Computed values

When Co$_3$RhTe$_8$ (C2/m, #12) is calculated with r2SCAN+rVV10, the mean Bader basin volume (Co) is 12.2 Å³, the mean Bader basin volume (Rh) is 17.6 Å³ and the mean Bader basin volume (Te) is 27.6 Å³.
We ran r2SCAN+U on VOF2 (P1) and found that its mean Bader basin volume (V) is 7.0 Å³, its mean Bader basin volume (O) is 14.9 Å³ and its mean Bader basin volume (F) is 13.8 Å³.
We ran r2SCAN meta-GGA on AlLi$_5$O$_4$ (Pmmn, #59) and found that its mean Bader basin volume (Li) is 3.0 Å³, its mean Bader basin volume (Al) is 3.5 Å³ and its mean Bader basin volume (O) is 18.4 Å³.
We ran r2SCAN meta-GGA on BaInNbO$_6$Sr (F-43m, #216) and found that its mean Bader basin volume (Ba) is 21.7 Å³, its mean Bader basin volume (Sr) is 17.4 Å³, its mean Bader basin volume (In) is 10.8 Å³, its mean Bader basin volume (Nb) is 8.6 Å³ and its mean Bader basin volume (O) is 13.6 Å³.
When Cd$_2$Cl$_7$Li$_3$ (Cmc2$_1$, #36) is calculated with r2SCAN meta-GGA, the mean Bader basin volume (Li) is 4.0 Å³, the mean Bader basin volume (Cd) is 15.9 Å³ and the mean Bader basin volume (Cl) is 30.8 Å³.
When C9H17NO6 (P21) is calculated with r2SCAN+rVV10, the mean Bader basin volume (C) is 7.1 Å³, the mean Bader basin volume (H) is 5.0 Å³, the mean Bader basin volume (O) is 15.6 Å³ and the mean Bader basin volume (N) is 10.3 Å³.
When Lu$_2$O$_4$Zn (Fd-3m, #227) is calculated with r2SCAN meta-GGA, the mean Bader basin volume (Lu) is 11.5 Å³, the mean Bader basin volume (Zn) is 12.1 Å³ and the mean Bader basin volume (O) is 14.7 Å³.
When Au$_2$Ba$_3$Bi$_2$ (C2/m, #12) is calculated with r2SCAN+rVV10, the mean Bader basin volume (Ba) is 29.5 Å³, the mean Bader basin volume (Au) is 31.6 Å³ and the mean Bader basin volume (Bi) is 47.3 Å³.
We ran r2SCAN meta-GGA on double perovskite IrMgO$_6$Pr$_2$ and found that its mean Bader basin volume (Pr) is 16.4 Å³, its mean Bader basin volume (Mg) is 4.4 Å³, its mean Bader basin volume (Ir) is 11.9 Å³ and its mean Bader basin volume (O) is 12.3 Å³.
We ran r2SCAN meta-GGA on BaBi2O6 (P-31m) and found that its mean Bader basin volume (Ba) is 26.6 Å³, its mean Bader basin volume (Bi) is 12.9 Å³ and its mean Bader basin volume (O) is 17.4 Å³.
When Mo$_4$Na$_4$O$_{16}$Pu (I4$_1$/a, #88) is calculated with r2SCAN+U, the mean Bader basin volume (Na) is 8.7 Å³, the mean Bader basin volume (Pu) is 15.1 Å³, the mean Bader basin volume (Mo) is 10.2 Å³ and the mean Bader basin volume (O) is 16.3 Å³.
When Au$_4$Ga$_8$SiSr (P4mm, #99) is calculated with r2SCAN meta-GGA, the mean Bader basin volume (Sr) is 18.4 Å³, the mean Bader basin volume (Au) is 25.2 Å³, the mean Bader basin volume (Ga) is 16.5 Å³ and the mean Bader basin volume (Si) is 21.2 Å³.
We ran r2SCAN meta-GGA on BiMg$_4$Sn$_3$Sr$_2$ (P-4m2, #115) and found that its mean Bader basin volume (Sr) is 23.0 Å³, its mean Bader basin volume (Mg) is 8.3 Å³, its mean Bader basin volume (Sn) is 54.5 Å³ and its mean Bader basin volume (Bi) is 44.8 Å³.
We ran r2SCAN meta-GGA on DyMo$_2$O$_9$Sb (C2/c, #15) and found that its mean Bader basin volume (Dy) is 13.1 Å³, its mean Bader basin volume (Mo) is 11.0 Å³, its mean Bader basin volume (Sb) is 22.4 Å³ and its mean Bader basin volume (O) is 16.0 Å³.
When MgMnSiO5 (P-1) is calculated with r2SCAN+U, the mean Bader basin volume (Mg) is 5.1 Å³, the mean Bader basin volume (Mn) is 6.5 Å³, the mean Bader basin volume (Si) is 2.8 Å³ and the mean Bader basin volume (O) is 12.9 Å³.
We ran r2SCAN+rVV10 on Ba2GaTiS5 (Cmc21) and found that its mean Bader basin volume (Ba) is 25.3 Å³, its mean Bader basin volume (Ga) is 12.6 Å³, its mean Bader basin volume (Ti) is 10.7 Å³ and its mean Bader basin volume (S) is 28.9 Å³.